compound & symmetry & case & functional & result \\
\hline
NaGaTe2 & I-42d & on the lattice of CuGaTe2 & DFT (LDA) & electron effective mass m* 0.42 m0 \\
SrTa2O6 & P4/mmm & - & r2SCAN+U & volumetric mass density 7.35 g cm⁻³; ΔE vs. competing phases 26 meV per atom \\
intermetallic AuPbBi & F-43m & - & PBEsol with the coupling to phonons, with spin-orbit coupling & linear specific heat coefficient including spin-orbit effects 4.73 mJ/(mol K²) \\
GaBr & Fm-3m & - & r2SCAN+rVV10 & net spin moment 0.00 μB per atom \\
Y7Fe6Co16 & Fm-3m & - & DFT-r2SCAN & volumetric mass density 7.20 g cm⁻³; E_coh per atom 4.67 eV per atom; electronic density of states at the Fermi level N(EF) 0.81 per eV per atom \\
titanium niobium nitride TiNbN2 & P-6m2 & on the lattice of TiMoN2 & AM05 & density of states N(E) averaged over approximately EF ± 0.2 eV 0.570 states/eV per atom; mean Fermi speed 2.612 10⁵ m/s \\
LuFeSi & Pnma & - & DFT-r2SCAN & volumetric mass density 8.51 g cm⁻³; ΔE vs. competing phases 28 meV per atom; E_coh per atom 5.10 eV per atom; electronic density of states at the Fermi level N(EF) 0.63 per eV per atom \\
Pa2Os3Al9 & Cmcm & - & DFT-r2SCAN & orientationally averaged coefficient of linear thermal expansion αL at room temperature from fully quasiharmonic r²SCAN calculations 8.1 ×10⁻⁶ K⁻¹; percentage of the positive CTE contribution offset by negative-Grüneisen modes at room temperature (r2SCAN) 0.0 % \\